Computed values

formula, symmetry, case, functional, thermoelectric power for 10²⁰ electrons/cm³ at 300 K assuming a relaxation time inversely proportional to the density of states [μV K⁻¹], Seebeck coefficient α at 300 K for 10²⁰ cm⁻³ hole doping with relaxation time τ ∝ 1/DOS [μV K⁻¹]
Li2TbAl, Fm-3m, "temperature: 300, doping: 20", scattering in proportion to the density of states in PBEsol with spin-orbit coupling, -30, -32
CuNaSe2Sn, "P4/nmm, tetragonal", "temperature: 300, doping: 20", scattering in proportion to the density of states in r2SCAN with spin-orbit coupling, -47, 172